DFT results

[r2SCAN meta-GGA] K2PdS2 (Immm): cell volume (10 atoms) = 241.9 Å³, volume per atom = 24.19 Å³